Computed values

Calculations on the bismuth nickel chromium oxide BiNiCrO5 [P-1, triclinic] with r²SCAN+U yield an opposite-spin valence band edge below the VBM of 1.15 eV and a spin splitting between the conduction band edges of 0.94 eV.
Calculations on the rubidium manganese oxide Rb3MnO4 [C2, monoclinic] with r²SCAN+U yield an opposite-spin valence band edge below the VBM of 1.17 eV and a spin splitting between the conduction band edges of 0.46 eV.
Calculations on the potassium actinium uranium sulfide KAc2US6 [R3, rhombohedral] with r²SCAN+rVV10 yield an opposite-spin valence band edge below the VBM of 0.59 eV and a spin splitting between the conduction band edges of 0.46 eV.
Calculations on Eu6SeO12 [R-3, rhombohedral] with r2SCAN yield an opposite-spin valence band edge below the VBM of 1.12 eV and a spin splitting between the conduction band edges of 1.67 eV.